compound & symmetry & case & method & remark & static dielectric constant & measured \\
\hline
Rb2CaZnF6 & Fm-3m & - & r²SCAN & - & 7.8 & - \\
BaCa$_{3}$F$_{8}$ & Pm-3m, no. 221 & - & r²SCAN & - & 8.3 & - \\
NaCuC$_{2}$ & P4/mmm, no. 123 & -1% biaxial strain in the (110) plane & r²SCAN+D4 & doubtful & 6.6 & - \\
MgCd$_{4}$O$_{5}$ & I4/m, no. 87 & - & r²SCAN & - & 24.5 & - \\
Tb$_{3}$Cu$_{3}$Sb$_{4}$ & I-43d, no. 220 & - & r²SCAN & - & 30.3 & - \\
BaAl$_{4}$O$_{7}$ & C2/c, no. 15 & - & r²SCAN & - & 7.5 & - \\
AuSiAs & R3m & +1.5% uniaxial strain along [11-20] & GGA-PBEsol & doubtful & 14.0 & - \\
HoNiBi & F-43m & - & r²SCAN & - & 22.7 & - \\
SrSnS$_{3}$ & Pnma, no. 62 & - & r²SCAN & - & 17.0 & - \\
Pb4Zr3TiO12 & Pm & - & r²SCANh & - & 62.1 & PbZr0.75Ti0.25O3 (alloy): static permittivity 380 (ceramic, doped with 1 mol% Nb2O5) \\
chalcopyrite silver gallium disulfide & - & - & revPBE+D3 & - & 9.6 & static permittivity 8.37 (chalcopyrite) \\
HfGeSe$_{3}$ & Pnma, no. 62 & - & r²SCAN and r²SCAN+rVV10 & - & 17.5 & - \\
K$_{3}$FeO$_{3}$ & C2/m, no. 12 & - & r²SCAN+U and HSE06 & - & 8.4 & - \\
Ba$_{2}$VO(PO$_{4}$)$_{2}$ & C2/c, no. 15 & - & r²SCAN+U and HSE06 & - & 8.6 & - \\
yttrium monoaluminate & Imma, no. 74 & - & r²SCAN & - & 22.3 & YAlO3 (Pnma): static permittivity 16 (300 K, at 10 GHz) \\
Ca2ScMoO6 & P21/c & - & r²SCAN+U and HSE06 & - & 30.1 & - \\